Calculated properties

r2SCAN gives Ti2FeNiAs2 (space group I-42d) a unit cell volume of 349.2 Å³ and a number of atoms in the cell of 24.